Computed values

IrRh4Fe (Pmmm) by r²SCAN -> net moment 0.00 μB/formula unit
Li2Ba2Se3 (R-3m) by r2SCAN+rVV10 -> net moment 0.00 μB/formula unit
TlAg2Sr (Fm-3m) by r²SCAN -> net moment 0.00 μB/formula unit
ZnBeTa (Imma) by r²SCAN -> net moment 0.00 μB/formula unit
Bi2Fe4O9 (Pbam) by r2SCAN+U -> net moment 0.00 μB/formula unit
InCaN (P63mc) by r2SCAN+rVV10 -> net moment 0.00 μB/formula unit
Pt3TiC32S16F48 (P-1) by r2SCAN+D4 -> net moment 0.00 μB/formula unit
Pd2KO3 (R-3m) by HSE06 -> net moment 0.00 μB/formula unit
FeCo3 (Pm-3m) by LDA -> net moment 7.10 μB/formula unit
Hg3AsSe4I (P63mc) by r2SCAN+D4 -> net moment 0.00 μB/formula unit
Cu5CoSc6 (Immm) by r²SCAN -> net moment 0.00 μB/formula unit
Al2CaAs2 (R-3m) by HSE06+D3 -> net moment 0.00 μB/formula unit
Cu3AsS4 (I-42m) by HSE06 -> net moment 0.00 μB/formula unit
AlCuCo (F-43m) by r²SCAN (remark: another spin order may be lower) -> net moment 1.44 μB/formula unit
NiMnSb2 (P-3m1) by PBEsol (remark: not the ground state) -> net moment 2.64 μB/formula unit
MnPdNi6 (P4/mmm) by LDA (remark: another spin order may be lower) -> net moment 5.77 μB/formula unit
PdRh2Ir4Cr (P-4m2) by r²SCAN (remark: doubtful) -> net moment 0.35 μB/formula unit
MnAgCl3 (Cmcm) by r²SCAN -> net moment 0.00 μB/formula unit
Hf3Si (I-4) by r²SCAN -> net moment 0.00 μB/formula unit
VInCdCl6 (C2) by r2SCAN+U+rVV10 -> net moment 2.00 μB/formula unit
AlMg2LiTe4 (I-42m) by r2SCAN+rVV10 -> net moment 0.00 μB/formula unit
VPt3 (Pmmn) by r²SCAN -> net moment 0.00 μB/formula unit
Zn2TeSe (I-42d) by r2SCAN+rVV10 -> net moment 0.00 μB/formula unit
Pd2LaSi (Pnma) by r²SCAN -> net moment 0.00 μB/formula unit